* Pb₂GaNbO₆ (space group Fm-3m, no. 225): MS2 cell volume V (40 atoms) 499.2 Å³, volume per atom 12.48 Å³
* anti-Ruddlesden-Popper Sr₄Sb₂O: r2SCAN meta-GGA conventional cell volume (14 atoms) 429.0 Å³
* ordered Al₀.₅Ga₁.₅O₃ (space group Cm, no. 8): DFT (PBEsol) volume of the unit cell 209.8 Å³, number of atoms in the cell 20
* ThH2I2 (space group R-3m): r2SCAN+D4 volume of the conventional unit cell (hexagonal axes) 366.4 Å³, number of formula units Z 3
* Rb₂MnFeBr₆ (space group C2/m, no. 12): r2SCAN+U+rVV10 unit cell volume (Z = 2) 584.4 Å³
* Co5Cu3 (space group R-3m): DFT (PBEsol) unit-cell volume (hexagonal axes) 257.7 Å³, number of atoms in the cell 24, volume per atom 10.74 Å³
* Ca₃SeC₃ (space group Cmmm, no. 65): HSE06 hybrid DFT conventional cell volume (Z = 2) 295.0 Å³, volume per atom 21.07 Å³
* Cs₂MgH₄ (space group I4/mmm, no. 139): DFT-LDA unit cell volume 247.3 Å³, number of atoms in the cell 14
* Y₂PtZn (space group P4/mmm, no. 123): AM05 unit cell volume (Z = 1) 84.87 Å³
* LuPuO₄ (space group R-3m, no. 166): r2SCAN meta-GGA unit-cell volume (hexagonal axes, 18 atoms) 220.5 Å³
* Cd7In3O2 (space group Cmmm): DFT (PBEsol) cell volume 505.4 Å³, number of atoms in the cell 24
* Y₂Au₄InGa₃ (space group P-4m2, no. 115): r2SCAN meta-GGA unit cell volume (10 atoms) 203.5 Å³
* HfZrMoIr (space group F-43m, no. 216): PET-MAD-S 1.6 (machine-learned potential) cell volume V (16 atoms) 284.2 Å³, volume per atom 17.76 Å³
* ClBr (space group P21/c): rev-vdW-DF2 cell volume 251.3 Å³, number of atoms in the cell 8, volume per atom 31.41 Å³
* WCu (space group P4/mmm, no. 123): DFT (PBE) unit cell volume (Z = 1) 28.06 Å³, volume per atom 14.03 Å³
* AgCo3 (space group Pm-3m): DFT (PBE) volume of the unit cell (Z = 1) 50.44 Å³